Computed values

| Crystal | Symmetry | System | Functional | Remark | Result |
|---|---|---|---|---|---|
| Y3CuSiS7 | P63 | Zr on Y's site, in the growth that favours it most | r²SCAN with HSE06 band edges | further charges may be stable | energy of formation for net charge +1 with the electron chemical potential at the VBM -0.88 eV; energy of formation for net charge 0 with the electron chemical potential at the VBM 1.10 eV; energy of formation for net charge -1 with the electron chemical potential at the VBM 4.28 eV |
| CsAgHfTe3 | P21/m | Ag vacancy, in the growth that favours it most | r²SCAN+rVV10 with HSE06 band edges | - | energy of formation for net charge 0 with the electron chemical potential at the VBM 0.52 eV; energy of formation for net charge -1 with the electron chemical potential at the VBM 0.55 eV |
| AgCuCdGeSe<sub>4</sub> | #82 | copper vacancy, in the growth limit that most favours this defect | r²SCAN+rVV10 with HSE06 band edges | - | energy of formation for net charge 0 with the electron chemical potential at the VBM 0.62 eV; energy of formation for net charge -1 with the electron chemical potential at the VBM 0.67 eV |
| Ba<sub>4</sub>La<sub>3</sub>F<sub>17</sub> | #1 | native fluorine interstitial, in the growth limit that most favours this defect | r²SCAN with HSE06 band edges | - | energy of formation for net charge 0 with the electron chemical potential at the VBM 0.86 eV; energy of formation for net charge -1 with the electron chemical potential at the VBM 1.93 eV |
| PtIn<sub>6</sub>Ge<sub>2</sub>O<sub>9</sub> | #225 | germanium vacancy, in the growth limit that most favours this defect | r²SCAN with HSE06 band edges | further charges may be stable | energy of formation for net charge +2 with the electron chemical potential at the VBM 7.37 eV; energy of formation for net charge 0 with the electron chemical potential at the VBM 7.92 eV; energy of formation for net charge -2 with the electron chemical potential at the VBM 8.86 eV; energy of formation for net charge -3 with the electron chemical potential at the VBM 8.99 eV; energy of formation for net charge -4 with the electron chemical potential at the VBM 10.02 eV |
| YCuS<sub>2</sub> | #62 | yttrium vacancy, in the growth limit that most favours this defect | r²SCAN with HSE06 band edges | - | energy of formation for net charge -3 with the electron chemical potential at the VBM 5.21 eV |
| Ta2FePtSn2 | I-42d | Sb on Sn's site, in the growth that favours it most | r²SCAN with HSE06 band edges | further charges may be stable | energy of formation for net charge +1 with the electron chemical potential at the VBM -0.40 eV; energy of formation for net charge 0 with the electron chemical potential at the VBM 1.00 eV |
| B4C | Cm | S on C's site, site 2a at 0.2 0 0.99, in the growth that favours it most | r²SCAN with HSE06 band edges | - | energy of formation for net charge +2 with the electron chemical potential at the VBM 1.58 eV; energy of formation for net charge +1 with the electron chemical potential at the VBM 3.76 eV; energy of formation for net charge 0 with the electron chemical potential at the VBM 5.35 eV; energy of formation for net charge -1 with the electron chemical potential at the VBM 8.41 eV; energy of formation for net charge -2 with the electron chemical potential at the VBM 11.76 eV |